First-principles data

SrCa₂Al₆C₆ (strontium calcium aluminum carbide) (P3̄1m, trigonal), (21̄1̄1) slab | PET-MAD, on structures that it relaxed and DFT didn't (remark: on (2−1−11), O next to Ca and Sr, H to C, Ca and Sr) | dissociation barrier of adsorbed H₂O (MLIP, on MLIP-relaxed structures) 0.01 eV | energy of the H₂O dissociation transition state, optimised and evaluated with a machine-learned interatomic potential -0.88 eV